First-principles data

Calculations on La2Ni17 [R-3m] with HSE06 yield a magnetic moment of 10.24 μB/formula unit.
Calculations on Ba2La3Ru3 [P63/mcm] with r²SCAN+rVV10 yield a magnetic moment of 0.00 μB/formula unit.
Calculations on Cu₂RhPt [I-4m2] with PBE (remark: another spin order may be lower) yield a magnetic moment of 0.65 μB/formula unit.
With r2SCAN, we obtain for Ni₃CoPd₂Pt₂ [C2/m] (remark: another spin order may be lower) a magnetic moment of 6.24 μB/formula unit.
With r²SCAN+rVV10, we obtain for VGa₂CoTe₆ [P2₁/m] a magnetic moment of 0.00 μB/formula unit.
With r2SCAN, we obtain for W2CoIn [Cmcm] (remark: the magnetic order is undecided) a magnetic moment of 0.00 μB/formula unit.
Calculations on Cd3I2 [C2/m] with r²SCAN+D4 yield a magnetic moment of 0.00 μB/formula unit.
Calculations on MnPSe₄ [C2/m] with BEEF-vdW yield a magnetic moment of 2.21 μB/formula unit.
Calculations on Bi₄CdMg₅ [P3m1] with r2SCAN yield a magnetic moment of 0.00 μB/formula unit.
With r2SCAN, we obtain for MnYCsSe₃ [Cmcm] a magnetic moment of 0.00 μB/formula unit.
With LDA+U, we obtain for Ni₂Rb₃KO₄ [Amm2] (remark: another spin order may be lower) a magnetic moment of 4.0 μB/formula unit.
With r2SCAN, we obtain for ZrBa₆O₈ [Fm-3m] a magnetic moment of 0.00 μB/formula unit.
With PBEsol, we obtain for Ru₃Cr₅ [Cmmm] a magnetic moment of 0.12 μB/formula unit.
Calculations on FeCdBr₄ [C2/m] with LDA (remark: another spin order may be lower) yield a magnetic moment of 4.00 μB/formula unit.
Calculations on BaSrLuBiO6 [Pc] with r²SCAN+rVV10 yield a magnetic moment of 0.00 μB/formula unit.
With r²SCAN+rVV10, we obtain for ZnBaCl₄ [Pnna] a magnetic moment of 0.00 μB/formula unit.
Calculations on Heusler GaMnCo₂ with rVV10 yield a magnetic moment of 4.07 μB/formula unit.
With r²SCAN+rVV10, we obtain for CuNa₃Te₂ [Pnma] a magnetic moment of 0.00 μB/formula unit.
With HSE06, we obtain for SnCu₂Se₂S [Cmc2₁] a magnetic moment of 0.00 μB/formula unit.
With r²SCAN+rVV10, we obtain for CsAgFeTe2 [I-4m2] a magnetic moment of 0.00 μB/formula unit.
With r2SCAN, we obtain for Zn₄AgTi₅ [P4/mmm] a magnetic moment of 0.00 μB/formula unit.
Calculations on Sn₄BiPTe₄ [Pnma] with r2SCAN yield a magnetic moment of 0.00 μB/formula unit.
Calculations on Rb3Fe2GaO6 [P21] with r2SCAN yield a magnetic moment of 0.00 μB/formula unit.
With r2SCAN, we obtain for CuIrNd₂ [P2₁/m] (remark: 4f moments left out) a magnetic moment of 0.00 μB/formula unit.